HSE06+BSE run on Xe in Im-3m, shear strain of +3.6% between the [001] and [110] directions finished: lowest direct exciton binding energy = 1.589 eV, E_X (lowest bright state) = 5.751 eV, index of refraction at 589 nm (excitons included) = 1.596; vs lab value: unstrained Xe (solid, Fm-3m): exciton binding energy 1 eV (single crystal, n=1 Frenkel exciton), refractive index 1.443 (at 546.1 nm, solid at the triple point)
HSE06+BSE run on KIn2F7 in Cmmm finished: lowest direct exciton binding energy = 1.220 eV, E_X (lowest bright state) = 4.972 eV, index of refraction at 589 nm (excitons included) = 1.559
HSE06+BSE run on SrCl2 in P42/mnm, in the CaCl2 lattice finished: lowest direct exciton binding energy = 1.222 eV, E_X (lowest bright state) = 6.151 eV, index of refraction at 589 nm (excitons included) = 1.797; vs lab value: unstrained SrCl2 (Fm-3m): refractive index 1.65 (at 589 nm)
HSE06+BSE run on Y2O2Te in I4/mmm, +2% biaxial strain in the (110) plane, other dimensions held finished: lowest direct exciton binding energy = 0.312 eV, E_X (lowest bright state) = 2.536 eV
G0W0+BSE run on Rb2SBr4 in I4/mmm finished: lowest direct exciton binding energy = 2.027 eV, E_X (lowest bright state) = 3.496 eV
HSE06+BSE run on LuSbBr6 in C2 (remark: doubtful) finished: lowest direct exciton binding energy = 0.792 eV, E_X (lowest bright state) = 3.145 eV, index of refraction at 589 nm (excitons included) = 2.362
HSE06+BSE run on CsCaCO3F in P-6m2, in the CsSrCO3F lattice finished: lowest direct exciton binding energy = 1.724 eV, index of refraction at 589 nm (excitons included) = 1.675
HSE06+BSE run on double perovskite Sr2AlNbO6, +1.2% uniaxial strain parallel to [111] finished: lowest direct exciton binding energy = 0.730 eV, index of refraction at 589 nm (excitons included) = 2.187
HSE06+BSE run on Sc2SiGeO7 in Cm, (001)-plane biaxial strain: -2.25% finished: lowest direct exciton binding energy = 1.140 eV, E_X (lowest bright state) = 5.592 eV, index of refraction at 589 nm (excitons included) = 1.913
HSE06+BSE run on Li2SrO2 in P-3m1 finished: lowest direct exciton binding energy = 0.602 eV, E_X (lowest bright state) = 5.374 eV, index of refraction at 589 nm (excitons included) = 1.952
HSE06+BSE run on La2Y2O4TeSe in Amm2 (remark: doubtful) finished: lowest direct exciton binding energy = 0.381 eV
G0W0+BSE run on CuNCO in P21/m, -1.5% biaxial strain in the (001) plane finished: lowest direct exciton binding energy = 1.159 eV, E_X (lowest bright state) = 4.040 eV, index of refraction at 589 nm (excitons included) = 1.971
HSE06+BSE run on Cs3AlF6 in I4/mmm finished: lowest direct exciton binding energy = 1.104 eV, reflectivity R(λ = 589 nm) = 4.717 %, refractive index n (λ = 589 nm) = 1.555
HSE06+BSE run on Lu2Si2O7 in Fd-3m (remark: doubtful) finished: lowest direct exciton binding energy = 1.045 eV, E_X (lowest bright state) = 6.276 eV, index of refraction at 589 nm (excitons included) = 1.997; vs lab value: Lu2Si2O7 (C2/m): refractive index 1.74 (Ce-doped)
HSE06+BSE run on CsK2TlCl4 in P2/m finished: lowest direct exciton binding energy = 1.098 eV, E_X (lowest bright state) = 3.911 eV, onset energy of strong light absorption (abs. coeff. 10/μm) = 3.779 eV, reflectivity R(λ = 589 nm) = 10.05 %, refractive index n (λ = 589 nm) = 1.928
HSE06+BSE run on Rb2ZnCl4 in I4/mmm, in the Rb2CdCl4 lattice finished: lowest direct exciton binding energy = 0.982 eV, E_X (lowest bright state) = 4.065 eV, index of refraction at 589 nm (excitons included) = 1.809
HSE06+BSE run on HfP2O6F2 in P-3m1 finished: lowest direct exciton binding energy = 1.301 eV, index of refraction at 589 nm (excitons included) = 1.709
G0W0+BSE run on SrCaZrPbO6 in R3, uniaxial ε_[1-100] = +1.6%, ε_⊥ = 0 finished: lowest direct exciton binding energy = 0.504 eV, index of refraction at 589 nm (excitons included) = 2.345
G0W0+BSE run on HfO2 in Pca21 finished: lowest direct exciton binding energy = 0.577 eV, E_X (lowest bright state) = 5.878 eV, index of refraction at 589 nm (excitons included) = 2.236; vs lab value: HfO2 (phase not stated): refractive index 1.95 (infrared)
HSE06+BSE run on HgGeSe in P21/m, (100)-oriented surface, film 3.9 angstroms in thickness finished: lowest direct exciton binding energy = 0.662 eV
HSE06+BSE run on C10H16N2S2 in P-1, 1 GPa finished: lowest direct exciton binding energy = 1.077 eV, E_X (lowest bright state) = 2.855 eV
G0W0+BSE run on TlAsF6 in R-3 finished: lowest direct exciton binding energy = 2.465 eV, E_X (lowest bright state) = 7.127 eV, index of refraction at 589 nm (excitons included) = 1.585
HSE06+BSE run on SrTa2O6 in P-31m, (10-10)-plane biaxial strain: +2.4% finished: lowest direct exciton binding energy = 1.153 eV, E_X (lowest bright state) = 4.883 eV, index of refraction at 589 nm (excitons included) = 2.082
G0W0+BSE run on NaK3TiS4 in P-43m finished: lowest direct exciton binding energy = 1.603 eV, E_X (lowest bright state) = 2.599 eV
HSE06+BSE run on CdNb2O6 in C2/m, (001)-plane biaxial strain: -3.6% finished: lowest direct exciton binding energy = 0.490 eV, reflectivity R(λ = 589 nm) = 14.63 %, refractive index n (λ = 589 nm) = 2.239
HSE06+BSE run on orthorhombic LaTaO4 (remark: doubtful) finished: lowest direct exciton binding energy = 0.434 eV, index of refraction at 589 nm (excitons included) = 2.243
HSE06+BSE run on SrCa2S3 in P-3m1, on the lattice of SrCa2Se3 finished: lowest direct exciton binding energy = 0.462 eV, index of refraction at 589 nm (excitons included) = 2.338
HSE06+BSE run on NaLi2BN2 in I4/mmm finished: lowest direct exciton binding energy = 0.829 eV, index of refraction at 589 nm (excitons included) = 1.947
G0W0+BSE run on C2H3AuClN in P21/m, at 1 GPa finished: lowest direct exciton binding energy = 1.014 eV, E_X (lowest bright state) = 4.512 eV, index of refraction at 589 nm (excitons included) = 1.954
G0W0+BSE run on C6H8N2 in P21/c, at 6 GPa finished: lowest direct exciton binding energy = 1.762 eV, index of refraction at 589 nm (excitons included) = 1.879
G0W0+BSE run on MgCN2 in R-3m, -2% uniaxial strain parallel to [0001] finished: lowest direct exciton binding energy = 1.176 eV, index of refraction at 589 nm (excitons included) = 1.912
HSE06+BSE run on Sc6WO12 in R-3, on the lattice of Ti6WO12 finished: lowest direct exciton binding energy = 0.778 eV, E_X (lowest bright state) = 4.168 eV, index of refraction at 589 nm (excitons included) = 2.329